{"formula": "Hf8BC7", "sg": "Fm-3m", "case": "no spin", "xc": "r²SCAN", "calculated band gap [eV]": 0.00}
{"formula": "Cr2Ni5Rh2", "sg": "C2/m", "xc": "r²SCAN", "volume [Å³/atom]": 11.8}
{"formula": "AgInS2(103)/AgAlSe2(103) heterojunction, fit 4", "xc": "r2SCAN+rVV10 with HSE06 band edges", "remark": "not checked against measurements", "valence offset (film less substrate) [eV]": -0.06, "conduction offset (film less substrate) [eV]": -0.92}
{"formula": "rhombohedral InSe(0001)/AlGaAs2(100) [zincblende (110)]", "xc": "r2SCAN+rVV10", "work of separation [J/m²]": 0.20, "shortest distance across [Å]": 3.48, "interface dipole [eV]": 0.00}
{"formula": "Ag2CdGeTe3Se", "sg": "Cm", "case": "In_Cd", "xc": "r2SCAN+rVV10 with HSE06 band edges", "transition level above valence band (+1/0) [eV]": 0.63, "transition level below conduction band (+1/0) [eV]": 0.01}
{"formula": "Fr2Cu2VTe4", "sg": "C222", "xc": "r2SCAN+rVV10", "mean Bader basin volume (Fr) [Å³]": 40.8, "mean Bader basin volume (Cu) [Å³]": 16.6, "mean Bader basin volume (V) [Å³]": 12.8, "mean Bader basin volume (Te) [Å³]": 41.4}
{"formula": "Sc12Co5Bi", "sg": "Immm", "xc": "r²SCAN", "nearest neighbours (Co–Co) [Å]": 2.14, "nearest neighbours (Sc–Co) [Å]": 2.48, "nearest neighbours (Sc–Bi) [Å]": 3.15}
{"formula": "CuAu4Sn", "sg": "C2/m", "xc": "PET-OMAD-S (machine-learned potential)", "shear modulus (Hill average) [GPa]": 21.15, "Young's modulus (Hill average) [GPa]": 60.07, "Poisson's ratio (Hill average)": 0.420, "longitudinal speed of sound in a polycrystal [km/s]": 3.124, "transverse speed of sound in a polycrystal [km/s]": 1.160, "elastic Debye temperature [K]": 152.2}